compound  symmetry  case  method  result
CsYTiSe4 (cesium yttrium titanium selenide)  No. 11  -  HSE06 hybrid DFT  calculated band gap 2.53 eV
Hf2ZrFe4Si4  Immm  -  r²SCAN with spin–orbit coupling  orbital moments (spins along c, Fe) 0.064 μB
Rb6Ge2O7  No. 14  -  r2SCAN meta-GGA  electron effective mass 0.41 electron masses
Mg3CdHgSeTe4  No. 8  -  HSE06 hybrid DFT  volume 32.9 Å³ per atom
Rb2NaRhCl6 (rubidium sodium rhodium chloride)  No. 164  -  HSE06 hybrid DFT  calculated band gap 3.41 eV
Y4AgTe3 (yttrium silver telluride)  No. 65  -  r²SCAN+rVV10  interband ε2 (3 eV) 5.8; interband ε2 (5 eV) 8.3
Y7IrSe5 (yttrium iridium selenide)  No. 36  -  r²SCAN+rVV10  net spin moment (with spin-orbit coupling) 0.36 μB per formula unit
wurtzite cadmium selenide  No. 186  Ni incorporated on the Cd sublattice  r²SCAN+rVV10 with HSE06 band edges  zero phonon line (electron capture at charge +1) 1.33 eV; relaxation energy (electron capture at charge +1) 0.23 eV; mean phonon energy (electron capture at charge +1) 20 meV; lower bound on the Huang Rhys factor (electron capture at charge +1) 11.5; classical barrier to nonradiative capture (electron capture at charge +1) 1.31 eV; emission peak if radiative (electron capture at charge +1) 1.10 eV
L-cysteine form I (C3H7NO2S)  -  -  r²SCAN+rVV10  mean Bader charge (C) 0.66 e; mean Bader charge (H) 0.26 e; mean Bader charge (O) -1.29 e; mean Bader charge (N) -1.18 e; mean Bader charge (S) -0.05 e
InGaTeSe  No. 156  -  r²SCAN+rVV10 shifted to the HSE06 gap  refractive index at long wavelengths 3.13; electronic permittivity 9.77; refractive index at 589 nm 3.40; birefringence at long wavelengths 0.338; birefringence at 589 nm 0.336; onset of direct absorption at 1 per μm 0.56 eV
CuAu-type MgIn  -  -  r2SCAN meta-GGA  shear modulus 20 GPa; Young's modulus 52 GPa
LiSr2O6I  No. 148  -  HSE06 hybrid DFT  calculated band gap 4.53 eV